Simulation summary

Task: estimate the PET-OMat-S (machine-learned potential) result for ordered In0.5Al0.5N in P3m1, trigonal.
Answer: unit cell volume (16 atoms) 212.1 Å³

Task: estimate the PBEsol result for PtZn7 in Fm-3m, cubic.
Answer: unit cell volume 443.6 Å³ and number of formula units Z 4